First-principles data

- SSn₂Te (P2₁/m): HSE06, on the structure from r2SCAN+rVV10, of the electrons alone, at long wavelengths HSE06-calculated refractive-index anisotropy Δn 0.349, HSE06 refractive index 4.031